When C₁₂H₂₀N₁₄Ni (space group P1̄, no. 2) is calculated with r2SCAN+rVV10, the hole effective mass at 4° from [101] is 2.1 m0, the hole effective mass at 15° from [101̄] is 12 m0 and the effective hole mass at 11 degrees from the direction perpendicular to the a–c plane is 36 m0.

We ran r2SCAN meta-GGA on Sr₂Mg₂Cu (space group C2/c, no. 15) and found that its formation energy from the elements is 0.01 eV per atom.

We ran strained cells' levels (r2SCAN, without spin-orbit coupling) on Bi4CoRh3Te4 (space group R3) (temperature: 600, bands: hse06, carriers: holes, doping: 19) and found that its deformation potential constant for holes is 2.1 eV.

We ran r2SCAN meta-GGA on FrBi₂F₇ (space group Cmmm, no. 65) and found that its E_above_hull is 12 meV atom⁻¹, its volumetric mass density is 6.46 g/cm3 and its ΔE_f with SOC is -2.559 eV per atom.